Computed values

According to r2SCAN+U, FeNbO4 (space group C2/m) (at 300 K) has a force from third-order IFCs as % of that from second-order IFCs at classical thermal displacements of 14, a percentage contribution of four-phonon processes to the scattering of heat-carrying phonons of 6 and a Wigner coherence term as a percentage of total κ$_L$ of 6. According to r²SCAN, NaCl-type LuN (at T = 300 K) has a force from third-order IFCs as % of that from second-order IFCs at classical thermal displacements of 11, a percentage contribution of four-phonon processes to the scattering of heat-carrying phonons of 12 and a Wigner coherence term as a percentage of total κ$_L$ of 1. According to r²SCAN, Ba$_8$Zr$_3$Sb$_4$O$_{24}$ (space group I4/mmm) (at T = 600 K) has a force from third-order IFCs as % of that from second-order IFCs at classical thermal displacements of 21, a percentage contribution of four-phonon processes to the scattering of heat-carrying phonons of 12 and a Wigner coherence term as a percentage of total κ$_L$ of 32. According to r²SCAN, CuUO$_4$ (space group P2$_1$/c) (at T = 300 K) has a force from third-order IFCs as % of that from second-order IFCs at classical thermal displacements of 16, a percentage contribution of four-phonon processes to the scattering of heat-carrying phonons of 6 and a Wigner coherence term as a percentage of total κ$_L$ of 3. According to r²SCAN, moganite-type AlPO4 (space group P2/c) (at 600 K) has a force from third-order IFCs as % of that from second-order IFCs at classical thermal displacements of 18. According to r2SCAN+U, FeScIrO$_6$ (space group P$\bar{3}$1c) (at T = 600 K) has a force from third-order IFCs as % of that from second-order IFCs at classical thermal displacements of 21, a percentage contribution of four-phonon processes to the scattering of heat-carrying phonons of 8 and a Wigner coherence term as a percentage of total κ$_L$ of 18. According to r2SCAN+rVV10, GdUH$_2$I$_4$ (space group P$\bar{6}$m2) (at T = 300 K) has a force from third-order IFCs as % of that from second-order IFCs at classical thermal displacements of 19, a percentage contribution of four-phonon processes to the scattering of heat-carrying phonons of 8 and a Wigner coherence term as a percentage of total κ$_L$ of 1. At the r2SCAN+rVV10 level, BaLa$_2$S$_4$ (space group I$\bar{4}$2d) (at T = 600 K) shows a force from third-order IFCs as % of that from second-order IFCs at classical thermal displacements of 21, a percentage contribution of four-phonon processes to the scattering of heat-carrying phonons of 8 and a Wigner coherence term as a percentage of total κ$_L$ of 23. At the r²SCAN level, K2GeF6 (space group P-3m1) (at 300 K) shows a force from third-order IFCs as % of that from second-order IFCs at classical thermal displacements of 17, a percentage contribution of four-phonon processes to the scattering of heat-carrying phonons of 25 and a Wigner coherence term as a percentage of total κ$_L$ of 18. At the r²SCAN level, PdSeO$_4$ (space group C2/c) (at T = 600 K) shows a force from third-order IFCs as % of that from second-order IFCs at classical thermal displacements of 23, a percentage contribution of four-phonon processes to the scattering of heat-carrying phonons of 45 and a Wigner coherence term as a percentage of total κ$_L$ of 21. According to r2SCAN+U, BiCrGeO$_6$ (space group P4$_2$nm) (at T = 600 K) has a force from third-order IFCs as % of that from second-order IFCs at classical thermal displacements of 18, a percentage contribution of four-phonon processes to the scattering of heat-carrying phonons of 7 and a Wigner coherence term as a percentage of total κ$_L$ of 7. According to r2SCAN+U, Sr2CoTaO6 (space group Fm-3m) (calculated at 300 K) has a force from third-order IFCs as % of that from second-order IFCs at classical thermal displacements of 13, a percentage contribution of four-phonon processes to the scattering of heat-carrying phonons of 18 and a Wigner coherence term as a percentage of total κ$_L$ of 8. At the r2SCAN+U level, VF$_2$ (space group P4$_2$/mnm) (at T = 600 K) shows a force from third-order IFCs as % of that from second-order IFCs at classical thermal displacements of 29, a percentage contribution of four-phonon processes to the scattering of heat-carrying phonons of 22 and a Wigner coherence term as a percentage of total κ$_L$ of 6. At the r²SCAN level, LiCuO$_2$ (space group C2/m) (at T = 300 K) shows a force from third-order IFCs as % of that from second-order IFCs at classical thermal displacements of 17, a percentage contribution of four-phonon processes to the scattering of heat-carrying phonons of 17 and a Wigner coherence term as a percentage of total κ$_L$ of 2. At the r2SCAN+rVV10 level, Ca$_4$As$_2$Se (space group Fd$\bar{3}$m) (at T = 600 K) shows a force from third-order IFCs as % of that from second-order IFCs at classical thermal displacements of 29, a percentage contribution of four-phonon processes to the scattering of heat-carrying phonons of 10 and a Wigner coherence term as a percentage of total κ$_L$ of 12. At the r2SCAN+rVV10 level, LiBaP (space group P6$_3$/mmc) (at T = 600 K) shows a force from third-order IFCs as % of that from second-order IFCs at classical thermal displacements of 24, a percentage contribution of four-phonon processes to the scattering of heat-carrying phonons of 13 and a Wigner coherence term as a percentage of total κ$_L$ of 6. At the r2SCAN+rVV10 level, Y2MnSe4 (space group Fd-3m) (at 300 K) shows a force from third-order IFCs as % of that from second-order IFCs at classical thermal displacements of 20, a percentage contribution of four-phonon processes to the scattering of heat-carrying phonons of 9 and a Wigner coherence term as a percentage of total κ$_L$ of 5. At the r2SCAN+rVV10 level, Ga2TeS2 (space group Cc) (at 300 K) shows a force from third-order IFCs as % of that from second-order IFCs at classical thermal displacements of 18, a percentage contribution of four-phonon processes to the scattering of heat-carrying phonons of 16 and a Wigner coherence term as a percentage of total κ$_L$ of 2. At the r2SCAN+U level, MnGa$_2$O$_4$ (space group Fd$\bar{3}$m) (at T = 600 K) shows a force from third-order IFCs as % of that from second-order IFCs at classical thermal displacements of 21, a percentage contribution of four-phonon processes to the scattering of heat-carrying phonons of 7 and a Wigner coherence term as a percentage of total κ$_L$ of 10. According to r²SCAN, Cu2MgSiSe2S2 (space group Fmm2) (at 600 K) has a force from third-order IFCs as % of that from second-order IFCs at classical thermal displacements of 28, a percentage contribution of four-phonon processes to the scattering of heat-carrying phonons of 25 and a Wigner coherence term as a percentage of total κ$_L$ of 8. According to r²SCAN, Tm$_2$CdS$_4$ (space group Fd$\bar{3}$m) (at T = 300 K) has a force from third-order IFCs as % of that from second-order IFCs at classical thermal displacements of 20, a percentage contribution of four-phonon processes to the scattering of heat-carrying phonons of 10 and a Wigner coherence term as a percentage of total κ$_L$ of 3. According to r²SCAN, orthorhombic perovskite PrInO$_3$ (at T = 300 K) has a force from third-order IFCs as % of that from second-order IFCs at classical thermal displacements of 16, a percentage contribution of four-phonon processes to the scattering of heat-carrying phonons of 14 and a Wigner coherence term as a percentage of total κ$_L$ of 12. At the r2SCAN+rVV10 level, CrPSe$_4$ (space group C2/m) (at T = 300 K) shows a force from third-order IFCs as % of that from second-order IFCs at classical thermal displacements of 17, a percentage contribution of four-phonon processes to the scattering of heat-carrying phonons of 7 and a Wigner coherence term as a percentage of total κ$_L$ of 2. At the r²SCAN level, MnInAlS$_4$ (space group I$\bar{4}$) (at T = 600 K) shows a force from third-order IFCs as % of that from second-order IFCs at classical thermal displacements of 26, a percentage contribution of four-phonon processes to the scattering of heat-carrying phonons of 15 and a Wigner coherence term as a percentage of total κ$_L$ of 3.